Simulation summary

1. Co1 H6 Na1 Pb1 in Cm: r2SCAN (remark: doubtful) reciprocal of the direction-averaged inverse hole effective mass 1.823 m0
2. Er6Mn23 in Fm-3m: r2SCAN (remark: metallic, and in good metals electrons carry most of the heat) Pugh ratio (K/G) 1.11, speed of longitudinal sound waves 4.54 km/s, transverse speed of sound 2.90 km/s, v_m 3.19 km/s, θ_Debye 367 K, lower limit of lattice thermal conductivity 0.86 W/(m·K)
3. Ba1 Ca1 Mg1 Sb2 in Cmc21: r2SCAN+rVV10 shifted to the HSE06 gap index of refraction for a-polarized light (589 nm) 4.20, refractive index at 589 nm for light polarized along b 4.29, c-axis refractive index at 589 nm 3.74
4. Sm3Au3Sb4 in I-43d: r2SCAN+rVV10 n(Sb 5p) per atom summed over filled states 3.7, DOS-weighted average of E − E_VBM over occupied Sb 5p states -2.57 eV